Simulation summary

EAM (force field) run on Cu8Al [I4/mmm] (remark: without LO-TO splitting) finished: highest optical phonon frequency at Γ = 280 1/cm
HSE06 run on K5BaH7 [Cmcm] finished: calculated minimum direct energy gap = 3.94 eV, calculated Eg (with SOC) = 3.91 eV
r²SCAN run on Mg2NiGe2 [C2/m] finished: electric field gradient Vzz at Ni = 2.33 ×10²¹ V/m², EFG asymmetry parameter η at the Ni site = 0.42, absolute value of eQV_zz/h at the nickel nucleus = 9.14 MHz, max. NQR freq. (Ni) = 4.70 MHz
r²SCAN run on Nb2V3Ni [P63/mmc] finished: enthalpy of formation = -0.12 eV per atom
r²SCAN run on Sr2RuZn6 [P-3m1] finished: stiffness coefficient c11 = 71.1 GPa, stiffness coefficient c12 = 22.2 GPa, stiffness coefficient c13 = 44.9 GPa, stiffness coefficient c33 = 88.6 GPa, stiffness coefficient c44 = 21.6 GPa
MS-B86bl run on MnTaMoIr [F-43m] (remark: doubtful) finished: DOS within ~0.2 eV of EF = 0.763 states/eV per atom, mean Fermi velocity ⟨vF⟩ = 2.760 10⁵ m/s, near-EF spin polarization = 79.69 %, largest single-site spin moment (m_max) = 3.368 μ_B
r²SCAN run on Tl3Mn2PaS6 [C2/m] finished: magnetization M = 0.00 μ_B/atom
Eliashberg theory (on r2SCAN's linear response, with PBEsol's spin-orbit correction) run on Ta2WOs [Fm-3m] finished: Sommerfeld constant from r2SCAN with any spin-orbit coupling correction included = 2.75 mJ/(mol K²), anisotropic Migdal–Eliashberg critical temperature Tc (r²SCAN, SOC-corrected where applicable) = 0.0 K, electron-phonon interaction constant λ = 0.145, isotropic Eliashberg Tc (r2SCAN, SOC-corrected where applicable) = 0.0 K, electron–phonon coupling constant times mean square phonon energy (r2SCAN, including any spin–orbit correction) = 59 meV², electron-phonon-coupling-weighted log-average phonon energy = 18.3 meV
r2SCAN+rVV10 run on GaSnBrCl2 [P21/m] finished: electron DOS effective mass = 0.85 m_0, conduction-band effective DOS at room temperature = 1.9e+19 per cm³, spacing of the two lowest CBs = 0.39 eV, effective hole mass = 3.0 m_0, hole DOS mass mdh = 6.0 m_0, Nv at room temperature = 3.7e+20 per cm³
r²SCAN run on LuFe6Ge6 [P6/mmm] finished: electronic density of states at the Fermi level N(EF) = 0.39 per eV per atom
r²SCAN run on LaYPt2 [Amm2] finished: real dielectric function ε1(633 nm) = 7.6, imaginary part of the dielectric function at 633 nm = 10
r2SCAN with HSE06 band edges run on walstromite (BaCa2Si3O9), Nd atom occupying a Ca lattice site (Nd_Ca), 2i site at (0.27, 0.22, 0.49), under the growth conditions most favorable for the defect finished: defect formation energy at the valence band maximum (q = +1) = -4.03 eV, defect formation energy at the valence band maximum (q = -1) = 7.54 eV
r2SCAN with HSE06 band edges run on scheelite-type SrCrO4, F atom occupying an O lattice site (F_O) (remark: further charges may be stable) finished: emission FWHM at room temperature for hole capture in charge state 0 = 0.67 eV
r²SCAN run on ZnSc2O4 [Fd-3m] finished: EFG asymmetry parameter η at the O site = 0.00, absolute value of eQV_zz/h at the oxygen nucleus = 2.73 MHz, max. NQR freq. (O) = 0.820 MHz
r²SCAN run on Pd3Au2Ga [Cmmm] finished: absorption cross section per unit volume of a small sphere in water from 400 to 700 nm = 21 μm²/μm³, absorption cross section per unit volume of a small sphere in water from 700 to 1350 nm = 4.7 μm²/μm³
r2SCAN with spin–orbit coupling run on CaMg3O4 [Pmmm], hole-type charge carriers finished: absolute Seebeck coefficient S(T = 300 K) at doping level N = 1e+18 cm⁻³ = 635 uV/K, absolute Seebeck coefficient S(T = 300 K) at doping level N = 1e+19 cm⁻³ = 438 uV/K, absolute Seebeck coefficient S(T = 300 K) at doping level N = 1e+20 cm⁻³ = 248 uV/K, absolute Seebeck coefficient S(T = 300 K) at doping level N = 1e+21 cm⁻³ = 98 uV/K
PBEsol run on V2NAs [P63/mmc], Sn atom occupying a vanadium lattice site (Sn_V), 1 in every 16 substituted finished: substitutional energy = 5.48 eV
r²SCAN run on Li2Si2O5 [Ccc2] (remark: without LO-TO splitting) finished: highest optical phonon frequency at Γ = 1175 1/cm
r²SCAN run on LaAg2Au2 [I4/mmm] (remark: metallic, and in good metals electrons carry most of the heat) finished: Pugh's ratio B/G = 4.20, longitudinal speed of sound = 3.26 km/s, transverse wave speed cT = 1.39 km/s, mean acoustic wave velocity = 1.57 km/s, Debye characteristic temperature = 166 K, κph,min = 0.43 W/m·K
r2SCAN+rVV10 shifted to the HSE06 gap run on RbAgCdS2 [Cmme] finished: real part of the refractive index for E ∥ a at 589 nm = 2.33, nb(589 nm) = 2.34, refractive index for 589 nm light polarised parallel to the c-axis = 2.30
r2SCAN+rVV10 run on BaSrLa2Se4 [P2/m] finished: absolute value of eQV_zz/h at the strontium nucleus = 7.62 MHz, max. NQR freq. (Sr) = 1.24 MHz
r2SCAN+rVV10 run on C7H10FN3O3S [P-1] finished: energy above hull (E_hull) = 178 meV atom⁻¹, cohesive energy of the solid = 4.64 eV per atom, density ρ = 1.63 g/cm3
r²SCAN run on Y2Al [I4/mmm] finished: electric field gradient Vzz at Y = -3.62 ×10²¹ V/m², EFG asymmetry parameter η at the Y site = 0.00, electric field gradient Vzz at Al = -2.27 ×10²¹ V/m², EFG asymmetry parameter η at the Al site = 0.00, absolute value of eQV_zz/h at the aluminum nucleus = 8.04 MHz, max. NQR freq. (Al) = 2.41 MHz
HSE06 with spin–orbit coupling run on Ca3Al2P4 [C2/c], CB electrons finished: absolute Seebeck coefficient S(T = 900 K) at doping level N = 1e+18 cm⁻³ = -657 uV/K, absolute Seebeck coefficient S(T = 900 K) at doping level N = 1e+19 cm⁻³ = -459 uV/K, absolute Seebeck coefficient S(T = 900 K) at doping level N = 1e+20 cm⁻³ = -271 uV/K, absolute Seebeck coefficient S(T = 900 K) at doping level N = 1e+21 cm⁻³ = -130 uV/K